Simulation summary

Compound	Method	Lowest Γ-point phonon frequency excluding acoustic modes (imaginary reported as negative) [cm⁻¹]	Average linear thermal expansion coefficient at 300 K [ppm/°C]	Mode-averaged Grüneisen parameter at T = 300 K	Cp(300 K) [J/(mol K)]	Entropy at 298.15 K [J/(mol K)]
matlockite-type SrFBr	PET-OMAD-S (machine-learned potential)	88.56	24.36	1.639	73.44	109.71